{"formula": "tetragonal Nb₂MoGe", "sg": "P4₂/mmc", "xc": "r2SCAN meta-GGA", "unit cell volume (Z = 2) [Å³]": 130.2}
{"formula": "GaIn2NAs2", "sg": "I-4m2", "xc": "PBE+D4", "unit cell volume [Å³]": 264.8, "number of atoms in the cell": 12, "volume per atom [Å³]": 22.06}
{"formula": "orthorhombic ordered Hf₁.₅Zr₀.₅N", "sg": "Amm2", "xc": "PET-OMat-S (machine-learned potential)", "conventional cell volume [Å³]": 188.2, "number of atoms in the cell": 12}
{"formula": "hexagonal BaPtS", "sg": "P6₃/mmc", "xc": "DFT (PBEsol)", "unit cell volume (Z = 2) [Å³]": 137.5}
{"formula": "triclinic KMg(CO₃)(HCO₃)·H₂O", "sg": "P1", "xc": "PBE0", "volume of the unit cell (14 atoms) [Å³]": 145.7}
{"formula": "orthorhombic ReFeCoNi", "sg": "Pmmm", "xc": "DFT (PBE)", "remark": "not the ground state", "volume of the unit cell (Z = 1) [Å³]": 46.19, "volume per atom [Å³]": 11.55}
{"formula": "monoclinic Rb₆IBr₅", "sg": "C2/m", "xc": "r²SCAN+rVV10", "unit cell volume (Z = 2) [Å³]": 996.2}
{"formula": "NaAgPtF6", "sg": "P312", "xc": "r²SCAN-L", "cell volume V (9 atoms) [Å³]": 133.2}
{"formula": "CsCl-type SrSe", "sg": "Pm-3m", "xc": "MS-B86bl", "cell volume (2 atoms) [Å³]": 56.92}
{"formula": "orthorhombic InB₃N₄", "sg": "Imm2", "xc": "r²SCAN+rVV10", "conventional cell volume [Å³]": 177.3, "number of atoms in the cell": 16}
{"formula": "Al2O3", "sg": "R-3", "xc": "r2SCAN meta-GGA", "conventional cell volume (hexagonal axes) [Å³]": 526.2, "number of atoms in the cell": 60, "volume per atom [Å³]": 8.770}
{"formula": "hexagonal InGaTe₃", "sg": "P6₃/mmc", "xc": "DFT (PBEsol)", "unit cell volume (Z = 2) [Å³]": 314.7}
{"formula": "tetragonal Mo₄Pd₃Au", "sg": "P4mm", "xc": "DFT (PBEsol)", "unit cell volume (Z = 1) [Å³]": 120.9}
{"formula": "monoclinic ordered SnSe₀.₂₅Te₀.₇₅", "sg": "C2/m", "xc": "DFT (PBEsol)", "unit cell volume (16 atoms) [Å³]": 474.2}
{"formula": "AuMg", "sg": "P63/mmc", "xc": "DFT-LDA", "unit cell volume (Z = 2) [Å³]": 79.08}
{"formula": "cubic Co₄ZnAl₃", "sg": "Im3̄m", "xc": "r2SCAN meta-GGA", "volume of the unit cell [Å³]": 180.5, "number of formula units Z": 2}